Calculated properties

Nb [Fm-3m] was studied in r²SCAN, where its volume of the conventional unit cell equals 74.54 Å³ and its number of atoms in the cell equals 4.
Sr2CAs2ClBr [Cm] was studied in optB88-vdW, where its volume of the conventional unit cell (Z = 2) equals 417.3 Å³.